{"compound": "MgRhCu₄", "space_group": "F4̄3m, cubic", "method": "DFT (r2SCAN)", "hull distance [meV/atom]": 72, "crystal binding energy relative to isolated atoms [eV/atom]": 3.87, "total density of states (TDOS) at EF [per eV per atom]": 0.42, "γ_band [mJ/(mol K²)]": 5.88, "crystal density [g/cm^3]": 8.19}
{"compound": "Ta2Ti", "space_group": "I4/mmm", "method": "PET-OMAD-S (machine-learned potential)", "minimum optical phonon frequency ω_min at the Γ point (imaginary modes negative) [cm⁻¹]": 135.6, "coefficient of linear expansion at 300 K averaged over the three principal axes [ppm/K]": 8.658, "Grüneisen parameter at 300 K": 1.629, "isobaric heat capacity at 300 K [J/(mol K)]": 73.17, "S_298.15 [J/(mol K)]": 122.43}
{"compound": "CaMn₂PuO₆", "space_group": "R3, rhombohedral", "method": "r2SCAN+U", "hull distance [meV/atom]": 107, "total density of states (TDOS) at EF [per eV per atom]": 0.46, "γ_band [mJ/(mol K²)]": 10.8, "crystal density [g/cm^3]": 7.23, "SOC-corrected formation energy [eV/atom]": -2.733}
{"compound": "SrNiSe₂", "space_group": "Cmcm, orthorhombic", "method": "PBEsol+DMFT", "Sommerfeld parameter γ [mJ/(mol K²)]": 1.048}
{"compound": "Sr₂RhIrO₈", "space_group": "P1̄, triclinic", "method": "DFT (r2SCAN)", "vibrational entropy at 50 K [J/(mol K)]": 22, "vibrational entropy at 100 K [J/(mol K)]": 72, "vibrational entropy at 200 K [J/(mol K)]": 172, "vibrational entropy at 298 K [J/(mol K)]": 256, "vibrational entropy at 600 K [J/(mol K)]": 436, "vibrational entropy at 1000 K [J/(mol K)]": 582}
{"compound": "Lu2Zn2O5", "space_group": "Pnnm", "method": "PET-MAD, harmonic, on a structure that the potential relaxed and DFT didn't", "MLIP ratio of the top to the bottom of the first phonon gap (1 if gapless)": 1.19, "zero-point energy from a machine-learned potential [meV/atom]": 53.9, "MLIP vibrational entropy S_vib at 298 K [J/(mol K)]": 221.4}
{"compound": "Cu₅ZnSb", "space_group": "P4/mmm, tetragonal", "method": "DFT (r2SCAN)", "hull distance [meV/atom]": 92, "crystal binding energy relative to isolated atoms [eV/atom]": 3.31, "total density of states (TDOS) at EF [per eV per atom]": 0.34, "γ_band [mJ/(mol K²)]": 5.67, "crystal density [g/cm^3]": 8.44, "SOC-corrected formation energy [eV/atom]": 0.050}
{"compound": "Sc₄Cu₃Ag", "space_group": "Im3̄m, cubic", "method": "PET-OMAD-S (machine-learned potential)", "coefficient of linear expansion at 300 K averaged over the three principal axes [ppm/K]": 14.42, "Grüneisen parameter at 300 K": 1.692, "isobaric heat capacity at 300 K [J/(mol K)]": 195.28, "S_298.15 [J/(mol K)]": 302.88}
{"compound": "PdPt₂Te₆", "space_group": "P3̄1m, trigonal", "method": "r2SCAN+rVV10", "hull distance [meV/atom]": 0.0, "crystal binding energy relative to isolated atoms [eV/atom]": 3.93, "total density of states (TDOS) at EF [per eV per atom]": 0.39, "γ_band [mJ/(mol K²)]": 8.28, "crystal density [g/cm^3]": 9.38, "SOC-corrected formation energy [eV/atom]": -0.382}
{"compound": "CaBe₅N₄", "space_group": "I4̄, tetragonal", "method": "a learned potential, harmonic, at constant volume, without any electrons' part, on a structure that the potential relaxed and DFT didn't", "lattice specific heat Cv at 298 K (harmonic phonons, ML potential) [J/(mol K)]": 140}
{"compound": "TbRh2Ge2", "space_group": "I4/mmm", "system": "(100) surface, 6.1 Å film", "method": "PBEsol+DMFT", "Sommerfeld parameter γ [mJ/(mol K²)]": 8.025}
{"compound": "Ta₃Te₄S₂", "space_group": "P3m1, trigonal", "method": "r2SCAN+rVV10", "hull distance [meV/atom]": 113, "crystal binding energy relative to isolated atoms [eV/atom]": 5.18, "total density of states (TDOS) at EF [per eV per atom]": 0.55, "γ_band [mJ/(mol K²)]": 11.70, "crystal density [g/cm^3]": 8.15, "SOC-corrected formation energy [eV/atom]": -0.598}